Simulation summary

PET-OMAD-S (machine-learned potential) predicts that SbInSe$_2$ (R3m, #160) (on the lattice of AlInSe2) has a frequency of the lowest Γ-point optical mode (negative values denote imaginary frequencies) of 77.43 1/cm. DFT-r2SCAN gives PbCdSe$_2$ (lead cadmium selenide) (R$\bar{3}$m, #166) (+2% uniaxial strain along [0001]) a frequency of the lowest Γ-point optical mode (negative values denote imaginary frequencies) of 49.87 1/cm. DFT-PBEsol predicts that RhLiCu$_4$ intermetallic (F$\bar{4}$3m, #216) has a frequency of the lowest Γ-point optical mode (negative values denote imaginary frequencies) of 45.75 1/cm, a λ$_{ep}$ of 0.243 and an electron mean free path λ (300 K) of 9.063 nm. DFT-r2SCAN gives PtCu$_2$Zn$_3$ intermetallic (P4/mmm, #123) a frequency of the lowest Γ-point optical mode (negative values denote imaginary frequencies) of 80.88 1/cm. DFT-r2SCAN predicts that Ca$_2$NiPdIn$_4$ intermetallic (Amm2, #38) has a frequency of the lowest Γ-point optical mode (negative values denote imaginary frequencies) of 73.19 1/cm. SevenNet-0 (machine-learned potential) predicts that ZrTi$_2$B$_2$ (zirconium titanium boride) (I4/mmm, #139) has a frequency of the lowest Γ-point optical mode (negative values denote imaginary frequencies) of 155.2 1/cm. DFT-PBEsol predicts that In$_2$Al$_5$As$_4$P$_3$ (R3m, #160) has a frequency of the lowest Γ-point optical mode (negative values denote imaginary frequencies) of 34.22 1/cm. DFT-PBEsol gives NbMoSi$_4$ (niobium molybdenum silicide) (C2/m, #12) (at 1.5 GPa) a frequency of the lowest Γ-point optical mode (negative values denote imaginary frequencies) of 198.0 1/cm.